{"formula": "monoclinic Ba3Mg2Sb4", "sg": "C2/m", "case": "p-type transport", "xc": "r2SCAN with spin–orbit coupling", "remark": "The undoped crystal's own electrons and holes change the coefficient by 10 μV/K or more up to 10²⁰ per cm³ at 300 K, up to 10²⁰ at 600 K and up to 10²⁰ at 900 K, and the second set's often at heavier doping and lower temperature too. Those values, of which some even have their sign reversed, hang on the overlap, and on giving electrons and holes the same relaxation time. r2SCAN can close a real gap. HSE06 gives these bands no gap", "highest power factor over relaxation time (300 K) [×10¹⁰ W/(m K² s)]": 2.7, "highest power factor over relaxation time (600 K) [×10¹⁰ W/(m K² s)]": 3.6}
{"formula": "tetragonal CaGa2Se4 (calcium selenogallate)", "sg": "I422", "case": "Mg incorporated on the Ga sublattice", "xc": "r2SCAN+rVV10 with HSE06 band edges", "remark": "further charges may be stable", "emission width at 300 K (electron capture at charge 0) [eV]": 0.39}
{"formula": "Nb2Fe3Ga", "sg": "P63/mmc", "xc": "r²SCAN", "field gradient Vzz (Ga) [×10²¹ V/m²]": -3.78, "field gradient's asymmetry (Ga)": 0.00, "quadrupole coupling size (Ga) [MHz]": 15.6, "highest NQR line (Ga) [MHz]": 7.82}
{"formula": "triclinic Cl5CrFW", "sg": "P1", "xc": "r²SCAN", "remark": "not the ground state", "net magnetic moment [μB per atom]": 0.10}
{"formula": "tetragonal ScTe4", "sg": "P4/mcc", "xc": "MACE-MPA-0 (machine-learned potential)", "shear modulus (Hill average) [GPa]": 13.84, "Young's modulus (Hill average) [GPa]": 32.66, "elastic constant C11 [GPa]": 44.91, "elastic constant C12 [GPa]": 16.99, "elastic constant C13 [GPa]": -1.75, "elastic constant C33 [GPa]": 40.02}
{"formula": "rhombohedral AsCHf2", "sg": "R3m", "xc": "r²SCAN", "states at Fermi level with spin-orbit coupling [per eV per atom]": 0.47}
{"formula": "orthorhombic IrPtRhTi", "sg": "Pmmm", "case": "ε_[100] = +1.5%, uniaxial", "xc": "r²SCAN", "lowest optical phonon at the zone centre (negative if imaginary) [cm⁻¹]": 121.8}
{"formula": "orthorhombic AuCa2Sn3", "sg": "Fmmm", "xc": "r²SCAN", "volume [Å³ per atom]": 28.0}
{"formula": "hexagonal FeIn2Zr6", "sg": "P-62m", "xc": "r²SCAN", "field gradient Vzz (Fe) [×10²¹ V/m²]": 7.47, "field gradient's asymmetry (Fe)": 0.03, "field gradient Vzz (In) [×10²¹ V/m²]": 16.1, "field gradient's asymmetry (In)": 0.00, "quadrupole coupling size (In) [MHz]": 301, "highest NQR line (In) [MHz]": 50.2}
{"formula": "Nb", "sg": "Fd-3m", "case": "(111) surface, 6.6 Å film", "xc": "r2SCAN+SOC", "surface energy [J/m²]": 2.51, "experiment": "Nb (Im-3m): mean surface energy 2.1 J/m² (high temperature, near melting point)"}
{"formula": "monoclinic B3LaMn4O10 (010) surface", "sg": "Cm", "case": "terminated by O over B", "xc": "r2SCAN+U", "outer atoms move out from slab middle (O) [Å]": -0.42}
{"formula": "orthorhombic Ag2Ca3Ge3", "sg": "Cmcm", "xc": "r²SCAN", "resistivity times mean free path along worst axis [×10⁻¹⁶ Ω m²]": 51.9}
{"formula": "rhombohedral N2O2Pt", "sg": "R-3m", "case": "at 3 GPa", "xc": "rVV10", "lowest optical phonon at the zone centre (negative if imaginary) [cm⁻¹]": 91.29}
{"formula": "monoclinic BeGe2NiO6", "sg": "C2/c", "xc": "r2SCAN+U", "field gradient Vzz (Be) [×10²¹ V/m²]": 0.30, "field gradient's asymmetry (Be)": 0.76, "quadrupole coupling size (Be) [MHz]": 0.389, "highest NQR line (Be) [MHz]": 0.213, "field gradient Vzz (Ni) [×10²¹ V/m²]": -4.55, "field gradient's asymmetry (Ni)": 0.13}
{"formula": "tetragonal AlGa4Ni3Y2", "sg": "P-4m2", "xc": "r²SCAN", "field gradient Vzz (Y) [×10²¹ V/m²]": 4.32, "field gradient's asymmetry (Y)": 0.10, "field gradient Vzz (Al) [×10²¹ V/m²]": -0.64, "field gradient's asymmetry (Al)": 0.00, "quadrupole coupling size (Al) [MHz]": 2.28, "highest NQR line (Al) [MHz]": 0.684}
{"formula": "triclinic I8InNi8O48Pb7", "sg": "P1", "xc": "r²SCAN", "formation energy [eV per atom]": -0.80}
{"formula": "rhombohedral Sb3ScTe6", "sg": "R-3m", "case": "Sc vacancy, at the defect's most favorable μ limit", "xc": "r2SCAN+rVV10 with HSE06 band edges", "formation energy with Fermi level in mid gap [eV]": 0.14}
{"formula": "monoclinic CrFO4Y", "sg": "C2/m", "xc": "r²SCAN", "electrons per atom (filled shells, Y 4d)": 1.0, "band centre from the valence band top (filled shells, Y 4d) [eV]": -3.01, "electrons per atom (filled shells, Cr 3d)": 3.9, "band centre from the valence band top (filled shells, Cr 3d) [eV]": -3.79, "electrons per atom (filled shells, O 2p)": 4.7, "band centre from the valence band top (filled shells, O 2p) [eV]": -2.18}
{"formula": "monoclinic O12Os3Rb2U", "sg": "C2", "xc": "r²SCAN", "formation energy [eV per atom]": -1.82}
{"formula": "cubic Mg3O4Zn", "sg": "Pm-3m", "case": "Zn interstitial", "xc": "r2SCAN with HSE06 band edges", "remark": "further charges may be stable", "unpaired electrons (charge +2)": 0.00, "unpaired electrons (charge +1)": 1, "unpaired electrons (charge 0)": 0.00}
{"formula": "monoclinic Hf2PtS4Se2", "sg": "C2/m", "xc": "rVV10", "remark": "without LO-TO splitting", "highest zone-center phonon frequency [cm⁻¹]": 317}
{"formula": "olivine iron thiosilicate", "xc": "r²SCAN", "bulk over shear modulus": 2.04, "longitudinal sound speed [km/s]": 5.77, "transverse sound speed [km/s]": 3.14, "mean sound speed [km/s]": 3.50, "Debye temperature [K]": 397, "minimum lattice thermal conductivity [W/(m K)]": 0.97}
{"formula": "monoclinic Ba3IrO6Zn", "sg": "C2/c", "xc": "PBEsol+U", "highest polar longitudinal frequency [cm-1]": 613}
{"formula": "defect chalcopyrite mercury indium selenide", "xc": "r²SCAN", "remark": "signs depend on the cell's orientation", "second-harmonic coefficient (d14) [pm/V]": 63.3, "second-harmonic coefficient (d31) [pm/V]": -8.74}
{"formula": "tetragonal MnPb2", "sg": "I4/mcm", "case": "strained +1.5% in shear between [110] and [001]", "xc": "PBEsol+DMFT", "largest lasting moment of a d shell in the paramagnet [μB]": 3.616, "largest instantaneous moment of a d shell [μB]": 3.735}
{"formula": "monoclinic CuGa2ITe3", "sg": "Cm", "xc": "r2SCAN+rVV10 shifted to the HSE06 gap", "refractive index at long wavelengths": 2.86, "electronic permittivity": 8.17, "refractive index at 589 nm": 3.30, "birefringence at long wavelengths": 0.059, "birefringence at 589 nm": 0.366, "onset of direct absorption at 1 per μm [eV]": 1.69}
{"formula": "α-quartz silicon(IV) oxide", "case": "B interstitial migration, singly negative", "xc": "RPA+ on HSE06's orbitals", "remark": "The r2SCAN search in the smaller supercell gave a path whose top lies 0.4 eV above this path's highest saddle in that same cell; this method missed its lab check", "migration barrier (in all three dimensions) [eV]": 2.50}
{"formula": "hexagonal BeO (10-10)/face-centered cubic Pt (100)", "xc": "r2SCAN+rVV10", "remark": "an idealized interface; this method failed its lab check", "inverse interface capacitance with frozen ions [m²/F]": -0.8, "added equivalent oxide thickness with frozen ions [Å]": -0.3}
{"formula": "amorphous Ga2O3", "case": "interstitial Cu, mean over sites", "xc": "r²SCAN", "remark": "the same calculation in HSE06 failed its lab check; a learned potential made the glass; only 1 of 6 sites gave a value", "transition level above valence band (+1/0) [eV]": 3.53, "transition level above valence band (0/-1) [eV]": 2.06}
{"formula": "tetragonal Ni4P4Ta5", "sg": "I4/m", "xc": "r²SCAN", "shear modulus [GPa]": 123, "Young's modulus [GPa]": 316, "Poisson ratio": 0.28, "density [g/cm³]": 12.2, "hydrostatic bulk modulus [GPa]": 242, "universal anisotropy index": 0.07}
{"formula": "R-3 CaSnO3(01-12) on Fm-3m CrN(100)", "xc": "r2SCAN+rVV10", "work of separation [J/m²]": 1.82, "shortest distance across [Å]": 1.99, "interface dipole [eV]": -0.724}
{"formula": "amorphous La0.5Zr0.5O1.17N0.39", "xc": "r2SCAN+rVV10", "remark": "a learned potential made the glass", "mean Born charge (La) [e]": 4.19, "mean Born charge (N) [e]": -3.26, "mean Born charge (O) [e]": -2.70, "mean Born charge (Zr) [e]": 4.66}